Simulation summary

We ran r²SCAN + spin-orbit coupling on CaLaBiTe in R3m (remark: The undoped crystal's own electrons and holes change the coefficient by 10 μV/K or more up to 10¹⁹ per cm³ at 300 K, up to 10¹⁹ at 600 K and up to 10²⁰ at 900 K, and the second set's often at heavier doping and lower temperature too. Those values, of which some even have their sign reversed, hang on the gap, and on giving electrons and holes the same relaxation time. r2SCAN usually makes a gap too narrow. HSE06 gives these bands a gap of 0.14 eV) and found that its undoped Seebeck coefficient with scattering by density of states (300 K) is 56 μV/K, its undoped Seebeck coefficient with scattering by density of states (600 K) is -5 μV/K and its undoped Seebeck coefficient with scattering by density of states (900 K) is -32 μV/K. When ordered HgTe0.8S0.2 in R3m is calculated with r²SCAN + spin-orbit coupling (remark: The undoped crystal's own electrons and holes change the coefficient by 10 μV/K or more up to 10¹⁹ per cm³ at 300 K, up to 10²⁰ at 600 K and up to 10²⁰ at 900 K, and the second set's often at heavier doping and lower temperature too. Those values, of which some even have their sign reversed, hang on the gap, and on giving electrons and holes the same relaxation time. r2SCAN usually makes a gap too narrow), the undoped Seebeck coefficient with scattering by density of states (300 K) is 63 μV/K, the undoped Seebeck coefficient with scattering by density of states (600 K) is -17 μV/K and the undoped Seebeck coefficient with scattering by density of states (900 K) is -57 μV/K. We ran HSE06 + spin-orbit coupling on Ba2Bi2O2S3 in C2/m and found that its undoped Seebeck coefficient with scattering by density of states (900 K) is 170 μV/K. We ran HSE06 + spin-orbit coupling on In2GeS4 in C2/m and found that its undoped Seebeck coefficient with scattering by density of states (600 K) is -570 μV/K and its undoped Seebeck coefficient with scattering by density of states (900 K) is -354 μV/K.